First-principles data

DFT (r2SCAN) run on ZnTi8C4 in C2/m, #12 finished: mean Bader basin volume (Ti) = 11.5 Å³, mean Bader basin volume (Zn) = 25.3 Å³, mean Bader basin volume (C) = 14.1 Å³
r²SCAN with HSE06 band edges run on Ca2TiSnSi2O10 in P-1, Li on Ca's site, in the growth that favours it most finished: formation energy with Fermi level in mid gap = 0.73 eV